First-principles data

HSE06 gives orthorhombic Ba3 F10 Nb1 (Cmcm) an ε_inf of 2.43, an index of refraction (n) of 1.56, a refractive index anisotropy (Δn) of 0.024, a normal-incidence reflectance below the band gap of 0.048 and an optical polarizability of 16.9 Å³ per formula unit.

r²SCAN+rVV10 predicts that monoclinic Bi2 Cr1 Se6 Tl3 (C2/m) has a theoretical lowest direct bandgap of 0.87 eV and a theoretical energy gap including spin-orbit interaction of 0.29 eV.